DFT results

Calculations on PbS2 (Pa-3) with PBEsol yield a calculated E_gap of 0.66 eV. With r2SCAN, we obtain for the (001) surface of K2Na(NH2)3 (P42/m) (ending in half a plane of K over 2 H) an average surface energy of 0.25 J/m^2, an occupied surface-state energy referenced to the valence band top of 0.47 eV and an isotropic part of the mean tensile surface stress of 0.0 N/m. Calculations on Zr5Ge3N (P63/mcm) with r2SCAN yield a ρ(300 K) of 64.0 uOhm cm. Calculations on LiRuF6 (R-3) with HISS yield a magnetic moment of 0.38 μB per atom. Calculations on W2Al (P42/mnm) with r2SCAN yield an average volume per atom of 15.2 Å³/atom. Calculations on Co2Ni6Cu3 (R-3m) with r2SCAN + SOC yield an orbital moment of Co for c-axis magnetisation of 0.073 Bohr magnetons and an orbital moment of Co for a-axis magnetisation of 0.072 Bohr magnetons. With r2SCAN, we obtain for PrOs4B4 (P42/n) a n(Pr 5d) per atom summed over filled states of 2.1, a Pr 5d-band center vs. EF (occupied states) of -2.96 eV, a n(Os 5d) per atom summed over filled states of 6.8, an Os 5d-band center vs. EF (occupied states) of -3.50 eV, a n(B 2p) per atom summed over filled states of 2.5 and a B 2p-band center vs. EF (occupied states) of -4.72 eV. With r2SCAN with HSE06 band edges, we obtain for nitrogen incorporated on the oxygen sublattice in Y4GeO8 (Pnma) (4c site (0.4, 0.25, 0.31), most favorable growth conditions for this defect) a formation energy at the VBM for charge state +2 of 0.66 eV, a formation energy at the VBM for charge state +1 of 1.68 eV, a formation energy at the VBM for charge state 0 of 3.17 eV and a formation energy at the VBM for charge state -1 of 4.73 eV. With PET-OMat-S (machine-learned potential), we obtain for NiZnC4N4 (P42/mcm) an elastic stiffness coefficient c11 of 40.38 GPa, an elastic stiffness coefficient c12 of 49.83 GPa, an elastic stiffness coefficient c13 of 62.35 GPa, an elastic stiffness coefficient c33 of 109.5 GPa and an elastic stiffness coefficient c44 of -2.67 GPa. Calculations on MgRhB4 (Cmmm) with LDA yield a ρ_calc of 5.20 g/cc, a signed distance to the hull of all other phases (positive above) of 63 meV atom⁻¹ and a D(EF) of 0.16 per eV per atom. Calculations on I4/mmm NbPd3(112) on R-3m CuAlO2(11-20) with r2SCAN+rVV10 with HSE06 band edges (remark: this method failed a lab check: a barrier's change between two metals on one substrate) yield an n-type Schottky barrier height of 1.44 eV and a p-type Schottky barrier height of 2.05 eV. With HSE06, we obtain for Ca2PO3N (Pnma) a calculated E_gap of 5.48 eV. Calculations on MgGeP2 (P-4m2) with r2SCAN (remark: signs depend on the cell's orientation) yield a d15 of -1.9 pC/N and a d31 of -0.9 pC/N. Calculations on Cd3Hg3Se2TeS3 (Cm) with r2SCAN+rVV10 yield a formation energy of -0.46 eV/atom. Calculations on NaBN2H6 (P21/c) with r2SCAN yield an average net Bader charge per Na atom of 0.88 e, an average net Bader charge per B atom of 1.95 e, an average net Bader charge per N atom of -0.94 e and an average net Bader charge per H atom of -0.16 e. With r2SCAN+U, we obtain for V2WO6 (P321) a magnetic moment of 0.44 μB per atom. Calculations on Sc3RhO (I4/mcm) with r2SCAN yield a Fermi-level density of states of 0.74 per eV per atom. With r2SCAN + SOC, we obtain for KP5 (Pmc21) a VB spin splitting of 0.00 meV and a spin splitting ΔCB of 0.00 meV. Calculations on Rb2Pm2PaS6 (C2/m) with r2SCAN+rVV10 shifted to the HSE06 gap (remark: 4f levels left out) yield a calculated offset of the absorption onset above the band gap of 0.05 eV, a lowest photon energy with direct absorption coefficient α_dir ≥ 10 μm⁻¹ of 2.12 eV, an optical absorption coefficient for vertical transitions at a wavelength of 589 nm of 9.0 per μm and a limiting efficiency of a 0.5-micrometre-thick solar cell based on the direct absorption spectrum of 20.6 %. Calculations on CuSi (Immm) (pressurized to 5 GPa) with r2SCAN yield a calculated E_gap of 0.00 eV. Calculations on Rb2Cu2OSe (Amm2) with MACE-MPA-0 (machine-learned potential) yield a formation energy of -0.81 eV/atom. Calculations on CaLaIr2 (Fm-3m) with PBEsol yield a lowest zone-center optical phonon frequency (negative if imaginary) of 78.53 cm^-1. Calculations on In5AlP4Sb2 (Cm) (+1% strain applied along the [010] axis) with PBEsol yield an average volume per atom of 27.5 Å³/atom. Calculations on LaAl11 (I41/amd) with r2SCAN yield a R(450 nm) of 81 %, a R(550 nm) of 83 %, a R(633 nm) of 85 % and a R(650 nm) of 86 %. Calculations on SmPtSi (I41md) with r2SCAN yield a mean Bader atomic volume of samarium of 18.1 Å^3, a mean Bader atomic volume of platinum of 27.3 Å^3 and a mean Bader atomic volume of silicon of 16.8 Å^3. With r2SCAN, we obtain for TaRu2P (Pnma) a Ta 5d contribution to N(EF) in states per eV per Ta atom of 0.35, a Ru 4d contribution to N(EF) in states per eV per Ru atom of 0.35 and a P 3p contribution to N(EF) in states per eV per P atom of 0.056. Calculations on titanium incorporated on the aluminum sublattice (site 3 of 3) in ordered ZnIn0.5Al1.5O4 (P1) (substituted fraction x = 1/6) with PET-OMat-S (machine-learned potential) yield a substitutional energy of 0.93 eV. Calculations on SrPd2Al (Pmmn) with MACE-MPA-0 (machine-learned potential) yield a formation energy of -0.76 eV/atom. With r2SCAN, we obtain for CaSc2Zn9 (R-3m) a Re εr at 633 nm wavelength of -6.7 and an imaginary part of the dielectric constant at a wavelength of 633 nm of 9.3. With r2SCAN, we obtain for Y5Rh4Pd (P4/mmm) an unscreened Drude plasma energy of 4.41 eV, a lowest principal unscreened plasma frequency of 3.90 eV, a first (lowest) plasmon energy of 11.28 eV, a plasmonic figure of merit −ε′/ε″ at 633 nm of 0.56, an absorptance averaged over the solar spectrum in the opaque limit of 39 % and a visible light transmission (VLT) through a 10 nm film of 47 %. Calculations on CsLa3CCl6 (C2/m) with r2SCAN+rVV10 yield a conduction-band density-of-states effective mass of 1.8 m0, a conduction band effective density of states Nc at room temperature of 6.2e+19 per cm³, an energy of the next conduction band above the lowest one of 0.09 eV, a mh of 0.34 m0, a valence band DOS mass of 1.1 m0 and a Nv at room temperature of 2.8e+19 per cm³. With r2SCAN, we obtain for C6H8Br2Cl4N4Pd (C2/c) a non-SOC r2SCAN band gap of 2.04 eV.